Computed values

compound & symmetry & theory & unit cell volume [Å³] & number of formula units Z \\
\hline
GaNdSi & I4₁md & DFT-r2SCAN & 253.0 & 4 \\